First-principles data

We ran r2SCAN+U on Dy2Mo2O7 [No. 88] and found that its local magnetic moment on Mo excluding 4f moments is 1.15 Bohr magnetons.

When Cs2DyNp3O12 [No. 166] is calculated with r²SCAN, the local magnetic moment on Np excluding 4f moments is 0.63 Bohr magnetons.

When Rb2Nd2PaSe6 [No. 12] is calculated with r2SCAN+rVV10, the local magnetic moment on Pa excluding 4f moments is 0.96 Bohr magnetons.